Simulation summary

Pd2RhO4 (space group C2/m) / DFT-r2SCAN / magnetization 0.15 T / spin polarization of the density of states at the Fermi level -40 %
Nb2RhS6 (space group C2/m) / r2SCAN+rVV10 (remark: metallic, and in good metals electrons carry most of the heat) / B/G 1.62 / longitudinal sound velocity 4.40 km/s / S-wave velocity VS 2.56 km/s / average speed of sound 2.84 km/s / θD 316 K / glass limit of κ_lat 0.74 W/m·K